| compound | symmetry | case | method | remark | result |
|---|---|---|---|---|---|
| ZnBeGe2N4 | I-4 | Be vacancy | HSE06 | further charges may be stable | transition level above valence band (-1/-2) 1.54 eV; transition level below conduction band (-1/-2) 2.28 eV |
| Nb3TeI7 | No. 156 | oxygen atom occupying an iodine lattice site, site 3d at 0.83 0.17 0.74, in equilibrium with the phases into which the crystal would decompose | r²SCAN+rVV10 with HSE06 band edges | - | formation energy with Fermi level in mid gap 1.34 eV |
| BaCaAs2 | P-62m | - | HSE06 with spin–orbit coupling | - | undoped conductivity over relaxation time (a, 300 K) 8.6e-05 ×10¹⁸ per Ω m s; undoped conductivity over relaxation time (a, 600 K) 0.021 ×10¹⁸ per Ω m s; undoped conductivity over relaxation time (a, 900 K) 0.16 ×10¹⁸ per Ω m s; undoped conductivity over relaxation time (c, 300 K) 0.00067 ×10¹⁸ per Ω m s; undoped conductivity over relaxation time (c, 600 K) 0.20 ×10¹⁸ per Ω m s; undoped conductivity over relaxation time (c, 900 K) 1.8 ×10¹⁸ per Ω m s |
| Au(111) bonded to monazite-structured LaPO4(010) | - | - | r²SCAN+rVV10 | this method failed a lab check: a work of adhesion's change between two substrates | work of separation 0.51 J/m²; work of adhesion (at most twice the metal's surface energy) 0.51 J/m²; contact angle 126 degrees |
| B20 FeGe | P213 | (110) surface, ending in Ge over Ge and Fe | r2SCAN | - | work function 4.9 eV |
| Pm-3m Ni3Ge(100) on Im-3m Mo(100) | - | - | r²SCAN+rVV10 | - | work of separation 5.09 J/m²; shortest distance across 2.33 Å; contact potential 1.18 eV |
| RbNa2CuO2 | No. 139 | - | DSH | - | computed smallest direct gap 5.797 eV |
| CdSb2S3Br2 | No. 12 | - | r²SCAN+rVV10 shifted to the HSE06 gap | - | refractive index at 589 nm (at 9° from c) 2.65; refractive index at 589 nm (nearly perpendicular to the bc plane) 3.37; refractive index at 589 nm (along b) 3.41 |
| amorphous In17Sb12Te63Se8 | - | - | r²SCAN+rVV10 | a learned potential made the glass | harmonic heat capacity (500 K) 0.205 J/(g K); harmonic heat capacity (600 K) 0.205 J/(g K) |
| CaF2 | Fm-3m | vacancy of Ca next to interstitial H | PBE0 | v_Ca–H_i(-3) may not be converged | binding energy (positive if they attract) (v_Ca(-2) + H_i(-1) → v_Ca–H_i(-3)) -0.77 eV |
| MgPd5 | Cmmm | - | HISS | - | lowest optical phonon at the zone centre (negative if imaginary) 111.0 cm⁻¹ |
| PtN2 | Pa-3 | +0.8% biaxial strain in the (001) plane | LDA | - | volume 9 Å³ per atom |
| Zr2Ni2Cu | No. 71 | - | r2SCAN | - | formation energy -0.4 eV per atom |
| C6H14ClGdN10O7 | No. 2 | - | r²SCAN+rVV10 | - | electron density of states mass 13 m_e; effective density of conduction states at 300 K 1.2e+21 per cm³; distance to the next conduction band of its spin 0.01 eV; distance to the conduction bottom of the other spin 0.17 eV; hole mass 21 m_e; hole density of states mass 10 m_e |
| ordered InAs0.2Sb0.8 | No. 166 | at 6 GPa | PBEsol | - | density of states within about 0.2 eV of the Fermi level 0.564 states/eV per atom |
| LaPd7Zn5 | No. 44 | - | r2SCAN | - | permittivity at 633 nm (ε1) -3.4; permittivity at 633 nm (ε2) 18 |
| BaNiAuP | P4/nmm | - | r2SCAN | - | resistivity times mean free path along worst axis 75.1 ×10⁻¹⁶ Ω m² |
| LiAl2C2 | No. 164 | - | PBEsol | - | bulk modulus 92 GPa |
| ZrTiCu | - | film, in (110) orientation,, about 9 Å thick, with Au for the outermost Cu | PBEsol | - | work function 4.1 eV |
| CaCd2Ga2N4 | No. 8 | - | PBEsol+D3 | - | formation energy -0.5 eV per atom |
| PtAu3Zn8 | No. 69 | - | r2SCAN | - | states at Fermi level with spin-orbit coupling 0.33 per eV per atom |
| Sr4Cu2O7 | No. 14 | oxygen vacancy, site 4e at 0.0 0.51 0.77 | HSE06 | further charges may be stable | transition level above valence band (+1/0) 1.46 eV; transition level below conduction band (+1/0) 0.71 eV |
| HgZnGeS4 | No. 82 | - | HSE06+D3 | - | computed least direct gap 2.92 eV; computed band gap with spin-orbit coupling 2.89 eV; density 4.99 g/cm³; energy above competing phases 9 meV/atom |
| BaTe2F10 | No. 15 | self-trapped hole (STH) | r²SCAN+rVV10 | - | trapping energy 1.22 eV; level above valence band 3.49 eV; distortion energy 2.27 eV; hopping barrier 0.41 eV |